DFT results

* HfCu4Ga (F-43m): PBEsol conventional cell volume (24 atoms) 321.7 Å³
* Y2ZrGeSe6 (C2/m): r2SCAN+rVV10 conventional cell volume 534.6 Å³, number of atoms in the cell 20
* MgGeTiSnO6 (R3): MACE-MPA-0 (machine-learned potential) conventional cell volume (hexagonal axes) 363.3 Å³, number of atoms in the cell 30
* Tl2(BF4)F4 (C222): r2SCAN conventional cell volume (Z = 2) 327.1 Å³